DFT results

When NaAlH4 in P-43m is calculated with PBE, the volume of the conventional unit cell (Z = 1) is 86.70 Å³.
We ran r2SCAN+U on CuCrW2O8 in C2/c and found that its unit cell volume is 517.4 Å³ and its number of atoms in the cell is 48.
When BaPd3Sb in Imma is calculated with r2SCAN+rVV10, the volume of the unit cell (Z = 4) is 471.8 Å³.
When Ba3NiO4 in R-3c is calculated with PBE, the cell volume V (hexagonal axes, 48 atoms) is 901.9 Å³.
We ran SCAN+rVV10 on Lu2TeS in R3m and found that its volume of the conventional unit cell (hexagonal axes) is 269.6 Å³ and its number of formula units Z is 3.
We ran r2SCAN on MgCoGe in P4/nmm and found that its volume of the conventional unit cell (Z = 2) is 90.96 Å³.
We ran vdW-DF3-opt2 on ScTeCl in Pmmn and found that its cell volume is 168.8 Å³ and its number of formula units Z is 2.
We ran PBE on Cs2AgVS4 in Fddd and found that its cell volume is 2095 Å³, its number of atoms in the cell is 64 and its volume per atom is 32.74 Å³.
When Be3SiO5 in P21 is calculated with r2SCAN, the conventional cell volume (36 atoms) is 297.0 Å³.
When SiCl4 in I-43m is calculated with LDA, the unit cell volume is 289.2 Å³ and the number of formula units Z is 2.
We ran PBEsol on Hf5Si3 in P63/mcm and found that its unit cell volume is 288.5 Å³ and its number of atoms in the cell is 16.
We ran r2SCAN on V7Cr in I4/mmm and found that its volume of the conventional unit cell is 208.0 Å³ and its number of atoms in the cell is 16.
We ran r2SCAN+rVV10 on GdCl2 in R3m and found that its conventional cell volume (hexagonal axes) is 233.7 Å³ and its number of formula units Z is 3.
We ran r2SCAN on Ta4NbMo3C4 in Pm and found that its cell volume V is 160.2 Å³ and its number of atoms in the cell is 12.
When LiSrHfNbO6 in F-43m is calculated with r2SCAN, the unit cell volume (40 atoms) is 521.2 Å³.
We ran r2SCAN+U on CdVF4 in Cmmm and found that its volume of the unit cell is 166.6 Å³ and its number of formula units Z is 2.
We ran r2SCAN on TaZn7Ge8As12P4 in P1 and found that its cell volume V (32 atoms) is 709.1 Å³.
We ran HSEsol on YScHf2Ag2 in P-1 and found that its unit cell volume (12 atoms) is 259.4 Å³ and its volume per atom is 21.62 Å³.
We ran PET-OMAD-S (machine-learned potential) on CrMo3 in Fm-3m and found that its volume of the unit cell is 229.8 Å³ and its number of atoms in the cell is 16.
We ran r2SCAN on BeGa2GeN4 in Pc and found that its unit cell volume is 494.4 Å³ and its number of atoms in the cell is 48.
We ran AM05 on LiCu2VS3Se in Cm and found that its unit-cell volume (16 atoms) is 349.2 Å³.
We ran vdW-DF-C09 on CsRb3S2 in P-4m2 and found that its unit-cell volume (6 atoms) is 230.4 Å³ and its volume per atom is 38.39 Å³.
When NbSiC2 in Pmn21 is calculated with r2SCAN+D3(BJ)-ATM, the volume of the conventional unit cell (Z = 2) is 96.69 Å³ and the volume per atom is 12.09 Å³.
We ran PBEsol on CaY2Au2AgIn3 in Ima2 and found that its unit-cell volume is 807.7 Å³ and its number of formula units Z is 4.